- orthorhombic HfCo2SiC [Cmcm]: r²SCAN electron occupation of the 5d subshell per hafnium atom 3.0, electron occupation of the 3d subshell per cobalt atom 7.8, band center ε_3d − E_F of occupied Co states -2.72 eV, electron occupation of the 3p subshell per silicon atom 3.0, band center ε_3p − E_F of occupied Si states -4.53 eV, electron occupation of the 2p subshell per carbon atom 3.3
- tetragonal Sc3ZrCu2 [P4mm]: r²SCAN electron occupation of the 3d subshell per scandium atom 1.9, band center ε_3d − E_F of occupied Sc states -1.25 eV, electron occupation of the 4d subshell per zirconium atom 3.3, band center ε_4d − E_F of occupied Zr states -1.28 eV, electron occupation of the 3d subshell per copper atom 9.7, band center ε_3d − E_F of occupied Cu states -3.30 eV
- tetragonal TiCuSi2 [I4/mmm]: r²SCAN electron occupation of the 3d subshell per titanium atom 3.1, band center ε_3d − E_F of occupied Ti states -2.38 eV, electron occupation of the 3d subshell per copper atom 9.7, band center ε_3d − E_F of occupied Cu states -4.01 eV, electron occupation of the 3p subshell per silicon atom 3.0, band center ε_3p − E_F of occupied Si states -4.10 eV
- tetragonal YFeRh4Ga2 [P4/mmm]: r²SCAN electron occupation of the 4s subshell per gallium atom 1.1, band center ε_4s − E_F of occupied Ga states -7.31 eV, electron occupation of the 4p subshell per gallium atom 2.2, band center ε_4p − E_F of occupied Ga states -3.67 eV
- monoclinic C4H12I4PtS2 [P21/c]: r²SCAN+rVV10 electron occupation of the 5d subshell per platinum atom 8.6, occupied Pt 5d band centre relative to the VBM -3.66 eV, electron occupation of the 2p subshell per carbon atom 3.4, electron occupation of the 1s subshell per hydrogen atom 0.6, occupied H 1s band centre relative to the VBM -5.63 eV, electron occupation of the 3p subshell per sulfur atom 3.9
- L12-ordered CoPd3: r²SCAN electron occupation of the 3d subshell per cobalt atom 7.5, band center ε_3d − E_F of occupied Co states -2.63 eV, electron occupation of the 4d subshell per palladium atom 9.3
- tetragonal MgGa2Ge [P4/mmm]: r²SCAN electron occupation of the 4s subshell per gallium atom 1.3, band center ε_4s − E_F of occupied Ga states -5.66 eV, electron occupation of the 4p subshell per gallium atom 2.1, band center ε_4p − E_F of occupied Ga states -4.25 eV, electron occupation of the 4s subshell per germanium atom 1.6, band center ε_4s − E_F of occupied Ge states -7.83 eV
- monoclinic FrBi(CO3)2 [C2/c]: r²SCAN electron occupation of the 6s subshell per bismuth atom 1.9, occupied Bi 6s band centre relative to the VBM -8.26 eV, electron occupation of the 6p subshell per bismuth atom 1.3, occupied Bi 6p band centre relative to the VBM -4.02 eV, electron occupation of the 2p subshell per carbon atom 1.4, occupied C 2p band centre relative to the VBM -5.72 eV
- tetragonal Cr2Pu3N6 [I4/mmm]: r²SCAN electron occupation of the 3d subshell per chromium atom 4.3, band center ε_3d − E_F of occupied Cr states -3.23 eV, electron occupation of the 6d subshell per plutonium atom 1.5, band center ε_6d − E_F of occupied Pu states -3.88 eV, electron occupation of the 5f subshell per plutonium atom 5.1, band center ε_5f − E_F of occupied Pu states -1.37 eV
- monoclinic LaPt2Si2 [P21/c]: r²SCAN electron occupation of the 3p subshell per silicon atom 2.8, band center ε_3p − E_F of occupied Si states -3.90 eV
- orthorhombic V2PdPt5 [Pbam]: r²SCAN electron occupation of the 3d subshell per vanadium atom 3.7, band center ε_3d − E_F of occupied V states -2.11 eV, electron occupation of the 4d subshell per palladium atom 9.2, band center ε_4d − E_F of occupied Pd states -3.42 eV, electron occupation of the 5d subshell per platinum atom 8.9, band center ε_5d − E_F of occupied Pt states -3.81 eV
- tetragonal K2PaNbO6 [P4mm]: r²SCAN electron occupation of the 3p subshell per potassium atom 6.0, occupied K 3p band centre relative to the VBM -11.69 eV, electron occupation of the 6d subshell per protactinium atom 1.7, occupied Pa 6d band centre relative to the VBM -2.91 eV, electron occupation of the 5f subshell per protactinium atom 1.5, occupied Pa 5f band centre relative to the VBM -1.76 eV